| formula | space group | theory | result |
|---|---|---|---|
| monoclinic B2O9S2 | C2 | r2SCAN and r2SCAN+rVV10 | largest component of the Pockels tensor 0.90 pm/V; largest EO figure of merit n³r 3.61 pm/V; maximum electro-optic figure of merit n³r/ε (ε along the field) 0.83 pm/V |
| triclinic AlPSSe3 | P1 | r2SCAN and r2SCAN+rVV10 | largest component of the Pockels tensor 7.06 pm/V; largest EO figure of merit n³r 101 pm/V; maximum electro-optic figure of merit n³r/ε (ε along the field) 12.7 pm/V |
| triclinic Bi7Ta3O18 (bismuth tantalum oxide) | P1 | r²SCAN | largest component of the Pockels tensor 5.69 pm/V; largest EO figure of merit n³r 74.3 pm/V; maximum electro-optic figure of merit n³r/ε (ε along the field) 1.62 pm/V |
| monoclinic ZnBe2Te3 (zinc beryllium telluride) | Cc | r²SCAN | largest component of the Pockels tensor 1.32 pm/V; largest EO figure of merit n³r 25.6 pm/V; maximum electro-optic figure of merit n³r/ε (ε along the field) 2.83 pm/V |
| CaLa2S4 | I-42d | r²SCAN | largest component of the Pockels tensor 0.84 pm/V; largest EO figure of merit n³r 14.4 pm/V; maximum electro-optic figure of merit n³r/ε (ε along the field) 0.70 pm/V |
| hexagonal La3ZnAlS7 (lanthanum zinc aluminum sulfide) | P63 | r²SCAN | largest component of the Pockels tensor 0.80 pm/V; largest EO figure of merit n³r 11.2 pm/V; maximum electro-optic figure of merit n³r/ε (ε along the field) 0.69 pm/V |
| Mg3TeO6 | R3 | r²SCAN | largest component of the Pockels tensor 0.84 pm/V; largest EO figure of merit n³r 4.89 pm/V; maximum electro-optic figure of merit n³r/ε (ε along the field) 0.54 pm/V |
| tetragonal Cd2SSe | P-4m2 | r2SCAN and r2SCAN+rVV10 | largest component of the Pockels tensor 3.98 pm/V; largest EO figure of merit n³r 58.5 pm/V; maximum electro-optic figure of merit n³r/ε (ε along the field) 6.21 pm/V |
| GeSi7O16 | P3121 | r²SCAN | largest component of the Pockels tensor 0.41 pm/V; largest EO figure of merit n³r 1.56 pm/V; maximum electro-optic figure of merit n³r/ε (ε along the field) 0.34 pm/V |
| tetragonal Hf3ZrO8 (hafnium zirconium oxide) | I-42m | r²SCAN | largest component of the Pockels tensor 0.40 pm/V; largest EO figure of merit n³r 4.18 pm/V; maximum electro-optic figure of merit n³r/ε (ε along the field) 0.21 pm/V |
| AgZn2AlO4 | I-42m | r²SCAN | largest component of the Pockels tensor 6.47 pm/V; largest EO figure of merit n³r 55.5 pm/V; maximum electro-optic figure of merit n³r/ε (ε along the field) 6.07 pm/V |
| half-Heusler RuSbTa | - | r²SCAN | largest component of the Pockels tensor 1.77 pm/V; largest EO figure of merit n³r 131 pm/V; maximum electro-optic figure of merit n³r/ε (ε along the field) 4.41 pm/V; refraction index 4.199 |
| orthorhombic B3KO9Sr4 | Ama2 | r²SCAN | largest component of the Pockels tensor 1.35 pm/V; largest EO figure of merit n³r 6.76 pm/V; maximum electro-optic figure of merit n³r/ε (ε along the field) 0.70 pm/V |
| triclinic ZnInF4 (zinc indium fluoride) | P1 | r²SCAN | largest component of the Pockels tensor 3.55 pm/V; largest EO figure of merit n³r 23.9 pm/V; maximum electro-optic figure of merit n³r/ε (ε along the field) 1.56 pm/V |
| Cd4Te3Se | R3m | r2SCAN and r2SCAN+rVV10 | largest component of the Pockels tensor 6.20 pm/V; largest EO figure of merit n³r 125 pm/V; maximum electro-optic figure of merit n³r/ε (ε along the field) 11.9 pm/V |